Q: What does MACE-MPA-0 (machine-learned potential) give for RuMoCSi [P3m1]?
A: The formation energy is -0.09 eV per atom.

Task: estimate the PBE result for IrNaS2 [P-3m1].
Answer: formation energy -0.70 eV per atom

Task: estimate the PBE0 result for V2MgBaNa2O8 [P-3m1].
Answer: formation energy -2.65 eV per atom

Task: estimate the r2SCAN result for AgNaS [P4/nmm].
Answer: formation energy -0.73 eV per atom

Q: What does AM05 give for PdTiZr2Si4 [Pm] (remark: doubtful: it includes the strain energy of another functional's geometry)?
A: The formation energy is -0.77 eV per atom.

Q: What does r²SCAN+rVV10 give for ZrBaN2 [R-3m]?
A: The formation energy is -1.43 eV per atom.

Task: estimate the PBE result for V2O5P [Fddd].
Answer: formation energy -2.15 eV per atom

Q: What does MACE-MPA-0+D3(BJ) (machine-learned potential) give for YAlN2 [P3m1]?
A: The formation energy is -1.35 eV per atom.

Task: estimate the r²SCAN+rVV10 result for TiMn2S6 [P-3m1].
Answer: formation energy -1.04 eV per atom

Task: estimate the r2SCAN result for NbHgRbF6 [F-43m].
Answer: formation energy -2.98 eV per atom

Q: What does r²SCAN+rVV10 give for La3P2 [Immm]?
A: The formation energy is -1.40 eV per atom.

Task: estimate the PET-MAD-S 1.6 (machine-learned potential) result for TiHfN2 [R3m].
Answer: formation energy -1.66 eV per atom